{"compound": "CdCl2-type nickelous chloride", "space_group": "R-3m", "method": "BEEF-vdW", "cell volume V (hexagonal axes) [Å³]": 195.2, "number of atoms in the cell": 9}
{"compound": "GST-124 (GeSb2Te4)", "space_group": "R3m", "method": "HSE06+D3", "cell volume (hexagonal axes) [Å³]": 621.6, "number of formula units Z": 3, "volume per atom [Å³]": 29.60}
{"compound": "CaGaAlO4", "space_group": "P21/m", "method": "r²SCAN", "unit cell volume (Z = 2) [Å³]": 157.8}
{"compound": "vacancy-ordered double perovskite cesium chlorostannate", "space_group": "Fm-3m", "method": "vdW-DF-cx", "unit cell volume (Z = 4) [Å³]": 1117}
{"compound": "Ti2CN", "space_group": "P4/mmm", "method": "r²SCAN", "volume of the unit cell [Å³]": 39.11, "number of atoms in the cell": 4}
{"compound": "NbSn2Te3SSe2", "space_group": "Cm", "method": "r2SCAN+D3(BJ)", "unit cell volume (18 atoms) [Å³]": 519.6}
{"compound": "CsGaSeTe", "space_group": "Fmmm", "method": "PBEsol", "volume of the conventional unit cell (Z = 8) [Å³]": 1058}
{"compound": "Mo2Co", "space_group": "Fm-3m", "method": "SevenNet-0 (machine-learned potential)", "unit cell volume (Z = 4) [Å³]": 188.3}
{"compound": "RaBaPbTeO6", "space_group": "R3", "method": "HSE06", "unit cell volume (hexagonal axes, 30 atoms) [Å³]": 519.3}
{"compound": "Mo3Ir", "space_group": "Pm-3n", "method": "PET-OMat-S (machine-learned potential)", "cell volume V [Å³]": 123.8, "number of atoms in the cell": 8}
{"compound": "RuIr", "space_group": "R-3m", "method": "PET-OMAD-S (machine-learned potential)", "cell volume (hexagonal axes, Z = 3) [Å³]": 82.18, "volume per atom [Å³]": 13.70}
{"compound": "ordered Ta0.5Nb0.5Ir2Al3", "space_group": "I4/mmm", "method": "r²SCAN", "cell volume (24 atoms) [Å³]": 347.1}
{"compound": "Pb2ZnSn3S6", "space_group": "C2/m", "method": "SevenNet-l3i5 (machine-learned potential)", "cell volume V (Z = 2) [Å³]": 608.9}
{"compound": "ScLu2TaO7", "space_group": "Cmcm", "method": "PBEsol", "volume of the unit cell (44 atoms) [Å³]": 535.5}
{"compound": "2H-gallium monoarsenide", "method": "RPBE", "cell volume (4 atoms) [Å³]": 98.68}
{"compound": "ScAlGe", "space_group": "P21/m", "method": "HSE06", "volume of the conventional unit cell [Å³]": 107.5, "number of formula units Z": 2, "volume per atom [Å³]": 17.91}
{"compound": "AgTlSe2", "space_group": "R3m", "method": "PET-OMat-S (machine-learned potential)", "conventional cell volume (hexagonal axes) [Å³]": 364.3, "number of formula units Z": 3}
{"compound": "MgY2ScO", "space_group": "P4/mmm", "method": "HSE06", "unit cell volume (Z = 1) [Å³]": 105.2}
{"compound": "Li2RhAs", "space_group": "F-43m", "method": "PBE", "cell volume V (Z = 4) [Å³]": 212.3}
{"compound": "Ba2LuWO6", "space_group": "C2/m", "method": "r²SCAN", "unit cell volume [Å³]": 288.4, "number of atoms in the cell": 20, "volume per atom [Å³]": 14.42}
{"compound": "lithium nitrate (LiNO3)", "space_group": "R-3c", "method": "r²SCAN", "conventional cell volume (hexagonal axes) [Å³]": 285.3, "number of formula units Z": 6}
{"compound": "MgAg4Bi2", "space_group": "C2/m", "method": "r2SCAN+rVV10", "unit cell volume [Å³]": 3160, "number of formula units Z": 20}
{"compound": "ScRe2Si2", "space_group": "Pmmn", "method": "r²SCAN", "unit-cell volume (Z = 2) [Å³]": 161.0}
{"compound": "HfFeAl", "space_group": "Amm2", "method": "PBE", "volume of the unit cell [Å³]": 372.5, "number of atoms in the cell": 24}